Computed values

ZrP2O6H2 in #164, +1.6% biaxial strain in the (0001) plane, other dimensions held; HSE06+BSE; binding energy of the lowest direct exciton 1.160 eV; refractive index at 589 nm with excitons 1.817